DFT results

Crystal, Symmetry, System, Method, Remark, ΔH_f [eV per atom]
Sc2PdZn, Fm-3m, -, DFT-r2SCAN, -, -0.65
Au2CoSn, Fm-3m, -, optB88-vdW, not the ground state; doubtful: it includes the strain energy of another functional's geometry, 0.33
BaAgSbSe3, P21/m, -, r2SCAN+rVV10, -, -0.95
Ti6Ga2H, Fm-3m, -, DFT-r2SCAN, -, -0.41
Mn4Fe3Al, Immm, -, MACE-MPA-0 (machine-learned potential), -, -0.06
Na2Pd6Si, Fm-3m, -, DFT-r2SCAN, -, -0.33
Sc5Sn3, P63/mcm, -, vdW-DF3-opt2, -, -0.72
SrHf0.125Sn0.875O3, I4/mcm, random alloy, DFT-r2SCAN, "The cell didn't keep the structure that is given, since the atoms of one kind of site moved 0.32 Å together, so its values are those of a distorted form", -2.63
MnAl2Ge, Cmcm, -, DFT-r2SCAN, -, -0.09
Sc3Pd2Al7, R-3m, -, DFT-r2SCAN, -, -0.68
LaTi3O6, P21/m, -, r2SCAN+U, -, -3.34
ZnLaCoAl2, P4/mmm, -, SevenNet-l3i5 (machine-learned potential), -, -0.35
Ag2Sc2ZrS6, P-31m, -, DFT-r2SCAN, -, -1.53
BaCa2Br6, P-31m, -, DFT (LDA), doubtful: it includes the strain energy of another functional's geometry, -2.37
Ag3CuCl8, C2/m, -, r2SCAN+U+rVV10, -, -0.56
Ni3CuAl6, P3m1, -, mBEEF, doubtful: it includes the strain energy of another functional's geometry, -0.61
Fr2NaDyI6, Fm-3m, -, r2SCAN+rVV10, -, -1.67
BiPtTe, P21/m, -, r2SCAN+rVV10, -, -0.34
TiCuAu4, Pmmm, -, DFT-r2SCAN, -, -0.21
spinel HgCr2Se4, -, -, RPBE, -, -0.40
ScMgZr, P4/nmm, -, DFT-r2SCAN, -, 0.00
CaRu2GeP, I4mm, -, DFT-r2SCAN, -, -0.83
HfAuCuZn, F-43m, -, PET-OMat-S (machine-learned potential), -, -0.32
In2Te2S, I41md, -, r2SCAN+rVV10, -, -0.41